Computed values

## Ba₃SrNb₂O₉ (P6₃/m)
r²SCAN results
magnitude of the Nb quadrupole coupling constant: 46.0 MHz
highest nuclear quadrupole resonance frequency of niobium: 7.66 MHz

## TiAl3-type VPt₃, (001) facet, top layer half a layer of Pt, then VPt
r²SCAN results
mean in-plane tensile surface stress: 3.0 N/m

## Zn₂GeSiAs₄ (I4̄2m)
HSE06 with spin–orbit coupling results
intrinsic thermopower at 300 K: -217 μV/K
intrinsic thermopower at 600 K: -151 μV/K
intrinsic thermopower at 900 K: -107 μV/K

## CsNbCl₆ (C2/c)
r2SCAN+rVV10 results
ΔE_hull: 0.0 meV atom⁻¹
cohesive energy: 3.79 eV/atom
calculated density: 3.24 g/cc

## ZnAlSbTe (R3m)
r²SCAN results
electron effective mass m*: 0.14 m0

## LaGaO₂ (C2/m)
r²SCAN results
calculated band gap: 0.00 eV

## orthorhombic NiGe (Pnma), dilute Ag solute
r²SCAN results
remark: it replaces Ge
solution energy referenced to the solute chemical potential at saturation: 1.09 eV
volume change ΔV: 2.9 Å³ per solute atom

## ScAg2In4 (P4/mmm)
r²SCAN results
worst-axis ρ0λ: 18.3 ×10⁻¹⁶ Ω m²